Simulation summary

Formula  Symmetry  Functional  Result
monoclinic AuAgH2F8  C2/m  r2SCAN+rVV10 shifted to the HSE06 gap  calculated absorption threshold measured from the band-gap energy 0.05 eV; photon energy hν at the 10 per micron onset of direct absorption 2.04 eV; maximum theoretical PV efficiency for a 0.5-micrometer-thick absorber (direct absorption only) 20.0 %
Ba2GaGeP  P21/m  r2SCAN+rVV10 shifted to the HSE06 gap  calculated absorption threshold measured from the band-gap energy 0.40 eV; photon energy hν at the 10 per micron onset of direct absorption 0.97 eV; absorption coefficient at 589 nm from direct transitions 29 per μm; maximum theoretical PV efficiency for a 0.5-micrometer-thick absorber (direct absorption only) 6.5 %
C6H4BCl3N2Se  C2/m  r2SCAN+rVV10 shifted to the HSE06 gap  calculated absorption threshold measured from the band-gap energy 0.05 eV; photon energy hν at the 10 per micron onset of direct absorption 3.00 eV; absorption coefficient at 589 nm from direct transitions 0.00 per μm; maximum theoretical PV efficiency for a 0.5-micrometer-thick absorber (direct absorption only) 14.1 %
RhSb2  P21/c  r2SCAN shifted to the HSE06 gap + SOC  calculated absorption threshold measured from the band-gap energy 0.52 eV; photon energy hν at the 10 per micron onset of direct absorption 0.93 eV; absorption coefficient at 589 nm from direct transitions 45 per μm; maximum theoretical PV efficiency for a 0.5-micrometer-thick absorber (direct absorption only) 0.3 %
trigonal actinium palladium bromide AcPdBr  P-3m1  r2SCAN+rVV10 shifted to the HSE06 gap  calculated absorption threshold measured from the band-gap energy 0.07 eV; photon energy hν at the 10 per micron onset of direct absorption 0.84 eV; absorption coefficient at 589 nm from direct transitions 37 per μm; maximum theoretical PV efficiency for a 0.5-micrometer-thick absorber (direct absorption only) 22.8 %
triclinic C17H13NOS2  P-1  r2SCAN+rVV10 shifted to the HSE06 gap  calculated absorption threshold measured from the band-gap energy 0.14 eV; photon energy hν at the 10 per micron onset of direct absorption 2.65 eV; absorption coefficient at 589 nm from direct transitions 0.00 per μm; maximum theoretical PV efficiency for a 0.5-micrometer-thick absorber (direct absorption only) 9.4 %
orthorhombic Be2Te7Cl6  Pnnm  r2SCAN+rVV10 shifted to the HSE06 gap  calculated absorption threshold measured from the band-gap energy 0.42 eV; photon energy hν at the 10 per micron onset of direct absorption 2.32 eV; absorption coefficient at 589 nm from direct transitions 0.00 per μm; maximum theoretical PV efficiency for a 0.5-micrometer-thick absorber (direct absorption only) 14.2 %
monoclinic thallium gold bromide Tl2AuBr5  C2/m  r2SCAN+rVV10 shifted to the HSE06 gap  calculated absorption threshold measured from the band-gap energy 0.17 eV; photon energy hν at the 10 per micron onset of direct absorption 1.65 eV; maximum theoretical PV efficiency for a 0.5-micrometer-thick absorber (direct absorption only) 26.8 %
monoclinic thallium vanadium oxide TlV4O8  Cm  r2SCAN+U shifted to the HSE06 gap  calculated absorption threshold measured from the band-gap energy 0.04 eV; photon energy hν at the 10 per micron onset of direct absorption 1.54 eV; absorption coefficient at 589 nm from direct transitions 25 per μm; maximum theoretical PV efficiency for a 0.5-micrometer-thick absorber (direct absorption only) 31.6 %
monoclinic sodium yttrium uranium telluride Na3Y2UTe6  C2/m  r2SCAN+rVV10 shifted to the HSE06 gap  calculated absorption threshold measured from the band-gap energy 0.02 eV; photon energy hν at the 10 per micron onset of direct absorption 3.51 eV; absorption coefficient at 589 nm from direct transitions 3.2 per μm; maximum theoretical PV efficiency for a 0.5-micrometer-thick absorber (direct absorption only) 30.5 %
monoclinic cesium manganese oxide Cs3Mn2O4  P21/c  r2SCAN+U shifted to the HSE06 gap  calculated absorption threshold measured from the band-gap energy 0.51 eV; photon energy hν at the 10 per micron onset of direct absorption 4.62 eV; absorption coefficient at 589 nm from direct transitions 0.00 per μm; maximum theoretical PV efficiency for a 0.5-micrometer-thick absorber (direct absorption only) 3.7 %
monoclinic thallium yttrium neptunium selenide Tl2YNpSe4  P2/m  r2SCAN+rVV10 shifted to the HSE06 gap  calculated absorption threshold measured from the band-gap energy 0.01 eV; photon energy hν at the 10 per micron onset of direct absorption 2.50 eV; absorption coefficient at 589 nm from direct transitions 2.5 per μm; maximum theoretical PV efficiency for a 0.5-micrometer-thick absorber (direct absorption only) 24.3 %
tetragonal In2Ra3O5Cl2  I4/mmm  r2SCAN shifted to the HSE06 gap  calculated absorption threshold measured from the band-gap energy 0.77 eV; photon energy hν at the 10 per micron onset of direct absorption 4.65 eV; absorption coefficient at 589 nm from direct transitions 0.00 per μm; maximum theoretical PV efficiency for a 0.5-micrometer-thick absorber (direct absorption only) 1.7 %
TlAcSeS  R3m  r2SCAN+rVV10 shifted to the HSE06 gap  calculated absorption threshold measured from the band-gap energy 0.50 eV; photon energy hν at the 10 per micron onset of direct absorption 3.68 eV; absorption coefficient at 589 nm from direct transitions 0.00 per μm; maximum theoretical PV efficiency for a 0.5-micrometer-thick absorber (direct absorption only) 5.5 %
EuBi2O4Br  P4/mmm  r2SCAN shifted to the HSE06 gap  calculated absorption threshold measured from the band-gap energy 0.97 eV; photon energy hν at the 10 per micron onset of direct absorption 3.43 eV; absorption coefficient at 589 nm from direct transitions 0.00 per μm; maximum theoretical PV efficiency for a 0.5-micrometer-thick absorber (direct absorption only) 6.6 %
BiMg2HfO6  R3  r2SCAN shifted to the HSE06 gap  calculated absorption threshold measured from the band-gap energy 1.61 eV; photon energy hν at the 10 per micron onset of direct absorption 2.76 eV; absorption coefficient at 589 nm from direct transitions 0.00 per μm; maximum theoretical PV efficiency for a 0.5-micrometer-thick absorber (direct absorption only) 3.1 %
tetragonal ordered Rb0.25K0.75O2  I4/mmm  r2SCAN shifted to the HSE06 gap  calculated absorption threshold measured from the band-gap energy 0.33 eV; photon energy hν at the 10 per micron onset of direct absorption 2.68 eV; absorption coefficient at 589 nm from direct transitions 0.00 per μm; maximum theoretical PV efficiency for a 0.5-micrometer-thick absorber (direct absorption only) 10.3 %
monoclinic iridium silicide Ir3Si5  P21/c  r2SCAN shifted to the HSE06 gap  calculated absorption threshold measured from the band-gap energy 0.16 eV; photon energy hν at the 10 per micron onset of direct absorption 2.08 eV; absorption coefficient at 589 nm from direct transitions 12 per μm; maximum theoretical PV efficiency for a 0.5-micrometer-thick absorber (direct absorption only) 27.2 %
tetragonal calcium neptunium nitride Ca3NpN4  I4/mmm  r2SCAN shifted to the HSE06 gap  calculated absorption threshold measured from the band-gap energy 0.42 eV; photon energy hν at the 10 per micron onset of direct absorption 3.30 eV; absorption coefficient at 589 nm from direct transitions 0.00 per μm; maximum theoretical PV efficiency for a 0.5-micrometer-thick absorber (direct absorption only) 3.6 %
monoclinic sodium niobium chloride Na2Nb3Cl9  C2/m  r2SCAN shifted to the HSE06 gap  calculated absorption threshold measured from the band-gap energy 0.04 eV; photon energy hν at the 10 per micron onset of direct absorption 1.53 eV; absorption coefficient at 589 nm from direct transitions 0.00 per μm; maximum theoretical PV efficiency for a 0.5-micrometer-thick absorber (direct absorption only) 17.6 %
monoclinic francium arsenide FrAs2  C2/m  r2SCAN+rVV10 shifted to the HSE06 gap  calculated absorption threshold measured from the band-gap energy 0.51 eV; photon energy hν at the 10 per micron onset of direct absorption 2.25 eV; absorption coefficient at 589 nm from direct transitions 7.4 per μm; maximum theoretical PV efficiency for a 0.5-micrometer-thick absorber (direct absorption only) 18.7 %
tetragonal PbCs2I2Br2  I4/mmm  r2SCAN+rVV10 shifted to the HSE06 gap  calculated absorption threshold measured from the band-gap energy 0.01 eV; photon energy hν at the 10 per micron onset of direct absorption 3.63 eV; absorption coefficient at 589 nm from direct transitions 0.00 per μm; maximum theoretical PV efficiency for a 0.5-micrometer-thick absorber (direct absorption only) 9.2 %
rhombohedral lithium strontium chromium nitride Li3SrCrN3  R-3  r2SCAN shifted to the HSE06 gap  calculated absorption threshold measured from the band-gap energy 0.02 eV; photon energy hν at the 10 per micron onset of direct absorption 1.91 eV; maximum theoretical PV efficiency for a 0.5-micrometer-thick absorber (direct absorption only) 24.9 %
RbNaCdSe2  P3m1  r2SCAN+rVV10 shifted to the HSE06 gap  calculated absorption threshold measured from the band-gap energy 0.08 eV; photon energy hν at the 10 per micron onset of direct absorption 2.99 eV; absorption coefficient at 589 nm from direct transitions 2.7 per μm; maximum theoretical PV efficiency for a 0.5-micrometer-thick absorber (direct absorption only) 25.7 %